Computed values

KCuS [Cmcm] by DFT-PBEsol → highest zone-centre vibration of the computed cell 324.4 cm⁻¹
Y₂SeSCl₂ [Pmm2] by DFT (LDA) → highest zone-centre vibration of the computed cell 283.3 cm⁻¹
HfFe₂Sn [Fm3̄m] by PET-OMat-S (machine-learned potential) → highest zone-centre vibration of the computed cell 253.9 cm⁻¹
Ca₃GeO [Imma], at the lattice parameters of Ca₃SiO by DFT-r2SCAN → highest zone-centre vibration of the computed cell 392.5 cm⁻¹
FrAu3S2 [C2/m] by DFT-PBEsol → highest zone-centre vibration of the computed cell 340.1 cm⁻¹
LuCoSi [P4/nmm] by PET-OMat-S (machine-learned potential) → highest zone-centre vibration of the computed cell 364.2 cm⁻¹